With SCAN, we obtain for rock-salt gallium(III) nitride (Fm-3m, no. 225) a unit cell volume (8 atoms) of 74.84 Å³ and a volume per atom of 9.355 Å³.
With DFT (PBE), we obtain for LiMgPd2Sb2 (lithium magnesium palladium antimonide) (P-4m2, no. 115) a unit cell volume (Z = 1) of 124.3 Å³.